With r2SCAN, we obtain for NiCa2 in No. 63 a computed band gap of 0.0 eV.
Calculations on Au4Ag3Pd4 in No. 71 with r2SCAN yield a volume of 17 Å³ per atom.
With r2SCAN+U, we obtain for Ni3TeO6 in R3 (at 600 K) a lattice thermal conductivity within one 100 nm grain (a) of 4.2 W/(m K), a lattice thermal conductivity within one 100 nm grain (b) of 4.2 W/(m K) and a lattice thermal conductivity within one 100 nm grain (c) of 4.1 W/(m K).
With r2SCAN, we obtain for Co2ZrSiC in No. 63 an energy of formation of -0.5 eV per atom.